Calculated properties

HSE06 run on Sr₄FeRuO₈ (Cmmm, No. 65) finished: high-frequency dielectric constant = 4.84, refractive index n = 2.20, birefringence Δn = 0.117, below-gap reflectance = 0.141, electronic polarizability = 25.8 Å³ per formula unit
HSE06 run on Pb4SnS3Se2 (Cm), P substituting for Se (next to 6 Pb), 1 in 6 finished: theoretical largest Eg near the Fermi energy = 0.442 eV, theoretical energy of the lowest unoccupied state relative to the highest occupied state = 0.000 eV
r2SCAN run on Li3Cu2PtO6 (C2/m) finished: net spin moment = 0.25 μB per atom
r2SCAN run on RhPt₄Cu₇ (P3̄m1, No. 164) finished: ρλ product along the least favorable axis = 19.4 ×10⁻¹⁶ Ω m², current spin polarization = 14 %
the study of adsorption in BEEF-vdW (on RPBE's structures) run on W₂Al(1 1 0) (I4/mmm, No. 139), slab: large finished: standard deviation of the hydrogen adsorption energy over the BEEF-vdW ensemble = 0.06 eV
G0W0 from r²SCAN, with spin-orbit coupling where it matters, at 300 K run on ZrSnSi₂Se₆ (Pc, No. 7) finished: valence-band density of states mass from G₀W₀ = 1.01 m_0
HSE06 run on Mg₃MnCl₈ (R3̄m, No. 166) finished: theoretical minimum direct band gap = 5.41 eV
r²SCAN+rVV10 run on monoclinic Na₃YCl₆ (P2₁/c, No. 14) finished: energy above the ground-state hull = 5 meV/atom, cohesive energy (E_coh) = 3.93 eV/atom, mass per unit volume = 2.53 g cm⁻³